DFT results

1. La5SnSi2 (I4/mcm): DFT (r2SCAN) ΔE_hull 0.0 meV atom⁻¹, cohesive energy 4.78 eV atom⁻¹, total density of states (TDOS) at E_F 0.77 per eV per atom, band value of the electronic specific heat coefficient 14.56 mJ/(mol K²), mass per unit volume 5.93 g/cc, formation energy per atom including spin-orbit coupling -0.746 eV atom⁻¹
2. CaMgSi2 (Pnma): DFT (r2SCAN) ΔE_hull 15 meV atom⁻¹, cohesive energy 3.66 eV atom⁻¹, total density of states (TDOS) at E_F 0.12 per eV per atom, band value of the electronic specific heat coefficient 1.12 mJ/(mol K²), mass per unit volume 2.36 g/cc
3. Sc2Fe2CoAl (C2/m), (100)-plane biaxial strain: +2%: PBEsol+DMFT γ 87.78 mJ/(mol K²)
4. HfTiSSe2Te (Pm), +6.75% [001]/[010] shear strain: PBEsol+DMFT (remark: doubtful: the cells may differ in a second way, such as a distortion that only some of them made, so their differences needn't come from the stated change) γ 1.128 mJ/(mol K²)
5. amorphous Si89Zr11 oxynitride with 40% N: r2SCAN+rVV10 (remark: a learned potential made the glass) vibrational entropy at 300 K 1.52 k_B per atom, ZPE 104 meV atom⁻¹
6. AgCu2GeS4 (I-42m): DFT (r2SCAN) ΔE_hull 11 meV atom⁻¹, cohesive energy 3.66 eV atom⁻¹, total density of states (TDOS) at E_F 0.77 per eV per atom, band value of the electronic specific heat coefficient 14.48 mJ/(mol K²), mass per unit volume 4.69 g/cc
7. Tl3PS4 (Pnma): r2SCAN+rVV10 phonon entropy at 50 K 84.8 J/(mol K), phonon entropy at 100 K 162.4 J/(mol K), phonon entropy at 200 K 266.4 J/(mol K), phonon entropy at 298 K 336.0 J/(mol K), phonon entropy at 600 K 468.0 J/(mol K), phonon entropy at 1000 K 568.8 J/(mol K)
8. cubic Mg2Si: r2SCAN, quasi-harmonic to first order, at constant pressure, with the electrons' part, if any r2SCAN isobaric heat capacity at 300 K 68.4 J/(mol K); vs measured: heat capacity = 67.86 J/(mol K) (C1 type, 298 K)
9. Ba6Sb3O2 (I4/mmm): r2SCAN+rVV10 ΔE_hull 56 meV atom⁻¹, cohesive energy 4.34 eV atom⁻¹, total density of states (TDOS) at E_F 0.57 per eV per atom, band value of the electronic specific heat coefficient 14.7 mJ/(mol K²), mass per unit volume 5.22 g/cc, formation energy per atom including spin-orbit coupling -1.851 eV atom⁻¹
10. Pt5Ga3 with 4 of 9 Ga atoms replaced by Al: DFT (r2SCAN) relative formation volume -9.19 %, energy of formation ΔE_f -0.7537 eV/atom, signed distance to the convex hull of competing phases (negative if stable) 0.0116 eV/atom
11. Sc5O6 (C2/m): DFT (r2SCAN) ΔE_hull 82 meV atom⁻¹, cohesive energy 6.81 eV atom⁻¹, total density of states (TDOS) at E_F 0.36 per eV per atom, band value of the electronic specific heat coefficient 9.2 mJ/(mol K²), mass per unit volume 4.19 g/cc
12. RhSn2 (Cmce), -2% [100] uniaxial strain: PBEsol+DMFT γ 1.956 mJ/(mol K²)